Mo₁₃N₂₄ in C2/m, (001) surface plane by r2SCAN+rVV10 → work function φ 6.82 eV
Ca2ZnAl3 in Cm, (20-1) surface, ending in Ca over Al and Zn by r2SCAN → work function φ 2.85 eV
alpha-CeIr₂Si₂, (103) surface plane, terminated by Ir over Si, pattern: 1 of 2 that end so by r2SCAN → work function φ 3.83 eV
Magnéli phase V₆O₁₁, (001) surface plane by r2SCAN → work function φ 4.76 eV
B₃N₂As in I4̄m2, (100) surface plane, t_film = 8.5 Å by PBEsol+D3(BJ) (remark: doubtful) → work function φ 4.07 eV
Mg₂ZnGa₄ in I4/mmm, (101) surface plane by r2SCAN → work function φ 4.37 eV
Sr2Ni3 in Immm, (100) surface, 8.4 Å film by HSE06 → work function φ 2.61 eV
TbCu₄Al₈ in I4/mmm, (101) surface plane, terminated by a half layer of Al over Al and Cu₂Al₂ by r2SCAN → work function φ 4.32 eV
Zr2Te in C2/m, (100) surface, ending in Te over Zr by r2SCAN+rVV10 → work function φ 4.03 eV
Zr₂AlC in R3̄m, (112̄0) surface plane, t_film = 4.9 Å by HSEsol → work function φ 3.52 eV
VZn₂ in I4/mmm, (103) surface plane by r2SCAN → work function φ 4.59 eV
IrZnIn₂ in P6₃/mmc, (0001) surface plane, t_film = 8.6 Å by BEEF-vdW → work function φ 4.00 eV
La2MgCo in C2/m, (100) surface, ending in Mg over La by r2SCAN → work function φ 3.53 eV
Fe₅B₃ in I4/mcm, (001) surface plane, terminated by B over 2 Fe by r2SCAN → work function φ 5.28 eV
MgZr3PdPt2In2 in Amm2, (131) surface, ending in 2 Pt over 2 Zr by r2SCAN → work function φ 4.08 eV
lithium ozonide in Imm2, (100) surface plane, t_film = 6.8 Å by r2SCAN → work function φ 5.16 eV
SrZn2Al2, (100) film, about 8 Å thick (on the ordered crystal's own axes), with In for the outermost Al by r2SCAN → work function φ 3.89 eV
Hf₂ZrTiTe₈, neutral Te vacancy (V_Te) (next to 2 Hf and 1 Ti) in a sheet, 36 atoms/cell by TM → work function φ 4.66 eV
Ta₂W₃Si₁₀ in C2/m, (110) surface plane by r2SCAN → work function φ 4.01 eV
V₅S₄ in I4/m, (110) surface plane, terminated by S over V by r2SCAN → work function φ 3.72 eV
NaRhF6 in Fm-3m, (001) surface, 8.3 Å film by LDA → work function φ 8.02 eV
V₃Mo₄ in I4/mmm, (100) surface plane, t_film = 7.6 Å by LDA → work function φ 4.28 eV
ScMnCo₂Si₂ in P2₁/m, (101̄) surface plane by r2SCAN → work function φ 3.77 eV
La₂PtAs₂ in P6₃/mmc, (101̄0) surface plane, t_film = 15.0 Å by HSE06 → work function φ 3.19 eV
Hf₃TiN₄ in R3̄m, (0001) surface plane, terminated by a half layer of Ti over N by r2SCAN → work function φ 3.70 eV
FePt₂Cu in P4/mmm, (101) surface plane by r2SCAN → work function φ 4.57 eV
Eu₃Al₂P₄ in C2/c, (001) surface plane, terminated by Al over P by r2SCAN → work function φ 4.01 eV
ScPd₇ in I4/mmm, (116) surface plane by r2SCAN → work function φ 4.72 eV
BaIrGe3 in I4mm, (001) surface, ending in half a plane of Ba over Ge by r2SCAN → work function φ 2.19 eV
Au₄Cu₄Ge in I4/mmm, (001) surface plane, t_film = 3.8 Å by HISS → work function φ 4.68 eV
rock-salt ScS in Fm-3m, (100) surface by r2SCAN → work function φ 2.73 eV
trinickel phosphide in Cmcm, (001) surface plane, terminated by a half layer of NiP over Ni by r2SCAN → work function φ 5.13 eV